Calculated properties

selenium monosulfide (C2, monoclinic) by r2SCAN+rVV10 → nonpolar reference energy per atom above the polar state 193 meV per atom
Cs2Mo3O9(TeO3) (P63) by r²SCAN → nonpolar reference energy per atom above the polar state 87.0 meV per atom